DFT results

Task: estimate the HSE06 result for thallium hafnium oxide (Tl2Hf2O5) (C2/m).
Answer: cell volume (Z = 2) 352.3 Å³

Task: estimate the HSE06 result for vanadium indium carbide (V5InC2) (Immm).
Answer: volume of the conventional unit cell 188.9 Å³, number of formula units Z 2 and volume per atom 11.81 Å³

Q: What does PBEsol give for intermetallic Au2CuBi (Fm-3m)?
A: The cell volume (Z = 4) is 301.8 Å³.

Q: What does r²SCAN give for Ta2NbRh (P4/mmm)?
A: The volume of the unit cell is 67.56 Å³ and the number of formula units Z is 1.